{"compound": "Au2PtZn", "space_group": "I-4m2, #119", "method": "DFT-r2SCAN", "lowest optical phonon frequency at Γ (imaginary shown as negative) [cm^-1]": 78.96}
{"compound": "AlB3N3P", "space_group": "R3m", "method": "DFT-PBEsol", "lowest optical phonon frequency at Γ (imaginary shown as negative) [cm^-1]": 138.6}
{"compound": "CNbZr", "space_group": "P-62m, #189", "method": "PET-OMat-S (machine-learned potential)", "lowest optical phonon frequency at Γ (imaginary shown as negative) [cm^-1]": 84.42}
{"compound": "AlCoIrTi", "space_group": "F-43m, #216", "system": "at p = 4 GPa", "method": "DFT-r2SCAN", "lowest optical phonon frequency at Γ (imaginary shown as negative) [cm^-1]": 200.4}
{"compound": "Li2GeSe2Te", "space_group": "Imm2", "method": "DFT-r2SCAN", "lowest optical phonon frequency at Γ (imaginary shown as negative) [cm^-1]": 57.88}
{"compound": "BGa2In2N5", "space_group": "I-4m2, #119", "method": "DFT-r2SCAN", "lowest optical phonon frequency at Γ (imaginary shown as negative) [cm^-1]": -338.8}
{"compound": "HfRh5", "space_group": "Cmmm", "method": "PET-OMAD-S (machine-learned potential)", "lowest optical phonon frequency at Γ (imaginary shown as negative) [cm^-1]": 119.1}
{"compound": "AlAuTe4Zn2", "space_group": "I-42m, #121", "method": "DFT-r2SCAN", "lowest optical phonon frequency at Γ (imaginary shown as negative) [cm^-1]": 33.56}
{"compound": "Nb2Sb3Ta", "space_group": "Imm2, #44", "method": "DFT-r2SCAN", "lowest optical phonon frequency at Γ (imaginary shown as negative) [cm^-1]": 42.28}
{"compound": "GaIn2N4Sc", "space_group": "Cm, #8", "method": "DFT-PBEsol", "lowest optical phonon frequency at Γ (imaginary shown as negative) [cm^-1]": 102.1}
{"compound": "F6HgPb", "space_group": "R-3, #148", "system": "at the lattice parameters of HgSnF6", "method": "PET-MAD-S 1.6 (machine-learned potential)", "lowest optical phonon frequency at Γ (imaginary shown as negative) [cm^-1]": 63.37}
{"compound": "MgIn2GeN4", "space_group": "I-42m", "method": "PET-OMAD-S (machine-learned potential)", "lowest optical phonon frequency at Γ (imaginary shown as negative) [cm^-1]": 131.8}
{"compound": "AuInAg2", "space_group": "P4/mmm", "method": "DFT-PBEsol", "lowest optical phonon frequency at Γ (imaginary shown as negative) [cm^-1]": 67.62}
{"compound": "CuF6Ti", "space_group": "Fm-3m, #225", "method": "SevenNet-0 (machine-learned potential)", "lowest optical phonon frequency at Γ (imaginary shown as negative) [cm^-1]": -40.86}
{"compound": "purple plague (AuAl2)", "space_group": "Fm-3m", "system": "+2.4% biaxial strain in the (001) plane, other dimensions held", "method": "SevenNet-l3i5 (machine-learned potential)", "lowest optical phonon frequency at Γ (imaginary shown as negative) [cm^-1]": 167.5}
{"compound": "ZrS3", "space_group": "P21/m", "system": "-2% uniaxial strain along [100]", "method": "PET-OMat-S+D3(BJ) (machine-learned potential)", "lowest optical phonon frequency at Γ (imaginary shown as negative) [cm^-1]": 70.03}
{"compound": "Ni4W", "space_group": "I4/m", "method": "DFT-r2SCAN", "lowest optical phonon frequency at Γ (imaginary shown as negative) [cm^-1]": 179.4}
{"compound": "As3Ga6P2Sb", "space_group": "P-4m2, #115", "system": "ε_biax = +2% in the (001) plane", "method": "GFN1-xTB (tight binding)", "lowest optical phonon frequency at Γ (imaginary shown as negative) [cm^-1]": 34.46}
{"compound": "YGa3N4", "space_group": "I-42m", "method": "r²SCAN+D3(BJ)", "lowest optical phonon frequency at Γ (imaginary shown as negative) [cm^-1]": 177.7, "average high-frequency dielectric constant": 6.035, "n∞ (orientational average)": 2.457, "Δn (ne − no)": -0.006}
{"compound": "MgHg3S2Te2", "space_group": "R3m", "method": "vdW-DF2", "lowest optical phonon frequency at Γ (imaginary shown as negative) [cm^-1]": 16.55}
{"compound": "Lu3AgGa2", "space_group": "P4/mmm", "method": "DFT-HSE06", "lowest optical phonon frequency at Γ (imaginary shown as negative) [cm^-1]": 62.95}
{"compound": "Ba4GeO8Si", "space_group": "Pmn21, #31", "system": "at p = 16 GPa", "method": "DFT-PBEsol", "lowest optical phonon frequency at Γ (imaginary shown as negative) [cm^-1]": 69.88}
{"compound": "Co2Fe3", "space_group": "C2/m", "system": "+2.4% biaxial strain in the (001) plane, other dimensions held", "method": "MEAM (force field)", "lowest optical phonon frequency at Γ (imaginary shown as negative) [cm^-1]": 86.45}
{"compound": "Hf2S2Se4Zr", "space_group": "P3m1, #156", "method": "PET-OMat-S+D3(BJ) (machine-learned potential)", "lowest optical phonon frequency at Γ (imaginary shown as negative) [cm^-1]": 22.38}
{"compound": "Ag3K3P2", "space_group": "R-3m, #166", "method": "DFT-r2SCAN", "lowest optical phonon frequency at Γ (imaginary shown as negative) [cm^-1]": 66.32, "average high-frequency dielectric constant": 6.823, "n∞ (orientational average)": 2.612}
{"compound": "GeSi2Sn2", "space_group": "R-3m, #166", "method": "DFT (LDA)", "lowest optical phonon frequency at Γ (imaginary shown as negative) [cm^-1]": 34.52}
{"compound": "AlMo2", "space_group": "Cmcm, #63", "method": "DFT-PBEsol", "lowest optical phonon frequency at Γ (imaginary shown as negative) [cm^-1]": 113.2, "e-ph coupling constant": 0.451, "electron mean free path at 300 K [nm]": 5.969}
{"compound": "Sr4GeTe5", "space_group": "I4/mmm", "system": "on the lattice of Sr4SnTe5", "method": "DFT-PBEsol", "lowest optical phonon frequency at Γ (imaginary shown as negative) [cm^-1]": -121.7}
{"compound": "AuCu2In", "space_group": "P4/mmm, #123", "method": "MACE-MPA-0 (machine-learned potential)", "lowest optical phonon frequency at Γ (imaginary shown as negative) [cm^-1]": 68.24}
{"compound": "MgMo2O4", "space_group": "Fd-3m, #227", "system": "at p = 9 GPa", "method": "PET-OMAD-S (machine-learned potential)", "lowest optical phonon frequency at Γ (imaginary shown as negative) [cm^-1]": -383.1}
{"compound": "BaN2Se2Sr4", "space_group": "C2/m, #12", "method": "DFT-HSE06", "lowest optical phonon frequency at Γ (imaginary shown as negative) [cm^-1]": 24.70}
{"compound": "F6NiSn", "space_group": "R-3, #148", "system": "at p = 2.5 GPa", "method": "HSEsol", "lowest optical phonon frequency at Γ (imaginary shown as negative) [cm^-1]": 149.3}